Computed values

Calculations on Y2Sc4Se9 (P-3c1) with r2SCAN+rVV10 yield an electron effective mass in the ab plane of 1.8 m_e and a me* along c of 3.2 m_e.

Calculations on Ir at the Pt position (next to 3 Pt and 3 Te) in mitrofanovite Pt3Te4 (R-3m) (site fraction 1/12) with r²SCAN yield a lattice constant a of 4.006 Å, a lattice parameter c of 36.96 Å, a mean dopant–neighbour distance over the 6 closest atoms of 2.659 Å and a volume change per atom of -0.099 %.

With r2SCAN+rVV10, we obtain for InTaOBr2Cl2 (C2) a 2p orbital population per O atom (occupied states) of 4.8, a band center ε_2p − E_VBM of occupied O states of -3.93 eV, a 4p orbital population per Br atom (occupied states) of 5.3, a band center ε_4p − E_VBM of occupied Br states of -2.36 eV, a 3p orbital population per Cl atom (occupied states) of 5.3 and a band center ε_3p − E_VBM of occupied Cl states of -2.99 eV.

Calculations on BaAg2Bi2 (P21/m) with r2SCAN+rVV10 yield a R at λ = 450 nm of 47 %, a R at λ = 550 nm of 44 %, a R at λ = 633 nm of 42 % and a R at λ = 650 nm of 42 %.

With r²SCAN, we obtain for Mg2Hf4CN (P-3m1) an ε2^inter(0.5 eV) of 25, an ε2^inter(0.75 eV) of 20, an ε2^inter(1 eV) of 21, an ε2^inter(1.25 eV) of 22, an ε2^inter(1.5 eV) of 22 and an ε2^inter(2 eV) of 15.

With r²SCAN, we obtain for La2RhIrGa (P4/nmm) a G-modulus of 32.3 GPa, a Young's modulus of 85.3 GPa, a lateral contraction ratio ν of 0.32, a calculated density of 8.80 g cm⁻³, a K of 79.3 GPa and an A^U of 0.36.

With r2SCAN with spin–orbit coupling, we obtain for Mn2Os(CN)6 (P-31m) a magnetic anisotropy constant K of 0.16 MJ/m³ and an E_MAE of 0.11 meV per magnetic atom.

With r²SCAN, we obtain for Nb5V (Cmmm) a niobium 4d density of states at the Fermi energy per eV per niobium atom of 0.99 and a vanadium 3d density of states at the Fermi energy per eV per vanadium atom of 1.01.

Calculations on Rb2ZnGeSe4 (I-42m) with r²SCAN yield a calculated bandgap energy of 2.1 eV.

With r2SCAN shifted to the HSE06 gap, we obtain for CsCuAlF6 (Pnma) an index of refraction for a-polarized light (589 nm) of 1.49, a real part of the refractive index for E ∥ b at 589 nm of 1.44 and a refractive index at 589 nm for light polarized along c of 1.45.

With r²SCAN, we obtain for LiNb3O8 (Cm) a centre wavenumber of the strongest Raman band of 135 cm⁻¹, a percent area of the most intense Raman band of 18, a differential Raman cross section per unit volume of the strongest line of 410 ×10⁻⁹ per cm per sr, a total Raman efficiency S_tot of 2300 ×10⁻⁹ per cm per sr and an average electronic dielectric constant of 4.52.

Calculations on Sb2OSeS (C2/m) with r2SCAN+rVV10 yield an average volume per atom of 23 Å³ per atom.

With r2SCAN+rVV10, we obtain for Cr2S2IBr (Pmm2) (at 300 kelvin) a frequency below which phonons contribute 50% of κL of 71 cm⁻¹ and a frequency below which phonons contribute 90% of κL of 198 cm⁻¹.

With r²SCAN, we obtain for Th3PuO8 (R-3m) a Nv at 300 K of 5.7e+20 per cm³, an energy offset ΔE to the next same-spin valence band of 0.12 eV and a depth of the opposite-spin valence-band top below the VBM of 1.20 eV.

With r²SCAN, we obtain for Ca8Mg2Ir (C2/m) a plasma energy of 2.80 eV, a vF,rms of 3.40 ×10⁵ m/s, a λ × ρ0 of 23.3 ×10⁻¹⁶ Ω m², a minimum plasma energy ħω_p of 2.59 eV, a largest principal plasma frequency of 3.08 eV and a ρ0λ along the best axis of 19.2 ×10⁻¹⁶ Ω m².

Calculations on Pr at the Y position in Sr2YAlTe5 (Cmc21) (growth conditions most conducive to defect formation) with r2SCAN+rVV10 with HSE06 band edges yield an E_f(q = 0, EF = E_VBM) of 0.28 eV.

Calculations on Na4Al3Ge3O12I (P-43n) with r²SCAN yield a maximum phonon wavenumber of 965 cm⁻¹, a first moment of the normalized phonon density of states of 389 cm⁻¹, a Debye temperature ΘD based on the mean phonon frequency ⟨ω⟩ of 746 K, a largest frequency gap in the phonon band structure of 170 cm⁻¹, a zero-point energy correction of 72.3 meV/atom and a specific heat cv at 298 K of 0.592 kJ/(kg K).

Calculations on Pmc21 ScAlN2(110) on Im-3m W(110) with r2SCAN+rVV10 (remark: an idealized interface; this method failed its lab check) yield a relaxed-ion inverse interface capacitance of -1.1 m²/F and a relaxed-ion interfacial contribution to the equivalent oxide thickness of -0.4 Å.

With r2SCAN+D3(BJ), we obtain for MgAg2SnS4 (I-4) a hole conductivity effective mass (directional harmonic mean) of 0.574 m_e.

Calculations on CuRe2(NH3)4O8 (P-1) with HSE yield a maximum magnitude of the atomic-sphere moment μ(Cu) of 0.71 Bohr magnetons.

With r2SCAN+U, we obtain for LiUIBr4 (C2/m) an absolute local spin moment on U including SOC of 1.82 Bohr magnetons.

With r²SCAN, we obtain for Hf3Ti4Bi2 (C2/m) a plasma energy of 1.75 eV, a vF,rms of 1.96 ×10⁵ m/s, a λ × ρ0 of 33.7 ×10⁻¹⁶ Ω m², a minimum plasma energy ħω_p of 1.39 eV, a largest principal plasma frequency of 2.23 eV and a ρ0λ along the best axis of 21.8 ×10⁻¹⁶ Ω m².

With r2SCAN+rVV10, we obtain for tetragonal ZnSnP2 (100) with a tetragonal InGaAs2 (001) [zincblende (100)] overlayer, coincidence cell 2 a minimum film–substrate interatomic distance of 2.36 Å.

Calculations on Ca3RuN3 (P63/m) with r²SCAN yield a modulus of the ruthenium nuclear quadrupole coupling e²Qq/h of 44.2 MHz, a highest Ru NQR frequency of 12.9 MHz, an electric field gradient (EFG) Vzz at nitrogen nuclei of -2.93 ×10²¹ V/m², an EFG asymmetry (N) of 0.49, a modulus of the nitrogen nuclear quadrupole coupling e²Qq/h of 1.45 MHz and a highest N NQR frequency of 1.26 MHz.

Calculations on W7Te6S8 (P-6) with HSE06+D3 yield an E_f of -0.5 eV/atom.

Calculations on MgBe4S2Se3 (Imm2) with PET-MAD-S 1.6 (machine-learned potential) yield an average volume per atom of 18 Å³ per atom.

With r²SCAN, we obtain for the (110) CdAl3Sb4 surface (I-42m) a work function of 4.0 eV.

Calculations on ordered In0.75Ga0.25N (I-42m) (+2% (001) biaxial strain) with r²SCAN yield an average volume per atom of 15 Å³ per atom.

With r2SCAN+D3(BJ), we obtain for C10H8N2S (P-1) (under 3 GPa pressure) a frequency of the lowest Γ-point optical mode (negative values denote imaginary frequencies) of 77.01 cm⁻¹.

Calculations on AuGaSn (F-43m) with r²SCAN yield a second-order elastic constant C11 of 96.5 GPa, a second-order elastic constant C12 of 70.6 GPa and a second-order elastic constant C44 of 14.5 GPa.

With r²SCAN, we obtain for BaRh2GaGe (I4mm) (remark: metallic, and in good metals electrons carry most of the heat) a ratio of bulk to shear moduli (K/G) of 1.53, a longitudinal speed of sound of 3.98 km s⁻¹, a vt of 2.35 km s⁻¹, an average acoustic velocity of 2.61 km s⁻¹, a Debye temperature (ΘD) of 281 K and a minimum phonon thermal conductivity of 0.63 W/mK.

Calculations on ordered CdBr0.25Cl1.75 (Pm) with HSE06+D3(BJ) yield a conduction-band effective mass of 0.35 m_e.